Calculated properties

We ran DD-RSH-CAM on a lithium-on-zinc substitution in cadmium zinc sulfide Cd2ZnS3 (Imm2) and found that its transition level above valence band (+1/-1) is 0.72 eV and its transition level below conduction band (+1/-1) is 2.24 eV.

When PuRhIrGe2 (I-4m2) is calculated with DFT-r2SCAN, the magnetisation is 0.72 T and the spin polarisation at Fermi level is 30 %.